WTaNaS4 (space group Pmma) (temperature: 300) was studied in Boltzmann equation in PET-MAD, on a structure that the potential relaxed and DFT didn't, where its relative coherence contribution to the lattice thermal conductivity at 300 K (BTE, machine-learned potential) equals 1 %, its fraction of the scattering of heat-carrying phonons arising from four-phonon (4ph) processes at 300 K in a Boltzmann transport calculation with a machine learning interatomic potential (MLIP) equals 10 % and its Λ_50 at 300 K (phonon BTE, MLIP) equals 45.7 nm.

Within Boltzmann equation in PET-MAD, on a structure that the potential relaxed and DFT didn't, Y4O5S (space group P-3m1) (temperature: 300) is found to have a relative coherence contribution to the lattice thermal conductivity at 300 K (BTE, machine-learned potential) of 8 %, a fraction of the scattering of heat-carrying phonons arising from four-phonon (4ph) processes at 300 K in a Boltzmann transport calculation with a machine learning interatomic potential (MLIP) of 9 % and a Λ_50 at 300 K (phonon BTE, MLIP) of 11.7 nm.

Within Boltzmann equation in PET-MAD, on a structure that the potential relaxed and DFT didn't, CdHg2Te2Br2 (space group I2_12_12_1) (temperature: 300) is found to have a relative coherence contribution to the lattice thermal conductivity at 300 K (BTE, machine-learned potential) of 29 %, a fraction of the scattering of heat-carrying phonons arising from four-phonon (4ph) processes at 300 K in a Boltzmann transport calculation with a machine learning interatomic potential (MLIP) of 22 % and a Λ_50 at 300 K (phonon BTE, MLIP) of 15.8 nm.

Ga2CaS4 (space group Cccm) (temperature: 300) was studied in Boltzmann equation in PET-MAD, on a structure that the potential relaxed and DFT didn't, where its relative coherence contribution to the lattice thermal conductivity at 300 K (BTE, machine-learned potential) equals 8 %, its fraction of the scattering of heat-carrying phonons arising from four-phonon (4ph) processes at 300 K in a Boltzmann transport calculation with a machine learning interatomic potential (MLIP) equals 9 % and its Λ_50 at 300 K (phonon BTE, MLIP) equals 15.2 nm.

Bi2GeO5 (space group Cmc2_1) (temperature: 300) was studied in Boltzmann equation in PET-MAD, on a structure that the potential relaxed and DFT didn't, where its relative coherence contribution to the lattice thermal conductivity at 300 K (BTE, machine-learned potential) equals 23 %, its fraction of the scattering of heat-carrying phonons arising from four-phonon (4ph) processes at 300 K in a Boltzmann transport calculation with a machine learning interatomic potential (MLIP) equals 13 % and its Λ_50 at 300 K (phonon BTE, MLIP) equals 8.2 nm.

MgSc2Te4 (space group Fd-3m) (temperature: 300, grain: 50) was studied in Boltzmann equation in PET-MAD, on a structure that the potential relaxed and DFT didn't, where its relative coherence contribution to the lattice thermal conductivity at 300 K (BTE, machine-learned potential) equals 4 %, its fraction of the scattering of heat-carrying phonons arising from four-phonon (4ph) processes at 300 K in a Boltzmann transport calculation with a machine learning interatomic potential (MLIP) equals 8 %, its Λ_50 at 300 K (phonon BTE, MLIP) equals 85.5 nm and its mean LTC in 50 nm grains at 300 K from Boltzmann transport calculations using a machine-learned force field equals 1.77 W/m-K.

PtK2Te2 (space group Immm) (temperature: 300) was studied in Boltzmann equation in PET-MAD, on a structure that the potential relaxed and DFT didn't, where its relative coherence contribution to the lattice thermal conductivity at 300 K (BTE, machine-learned potential) equals 3 %, its fraction of the scattering of heat-carrying phonons arising from four-phonon (4ph) processes at 300 K in a Boltzmann transport calculation with a machine learning interatomic potential (MLIP) equals 14 % and its Λ_50 at 300 K (phonon BTE, MLIP) equals 25.9 nm.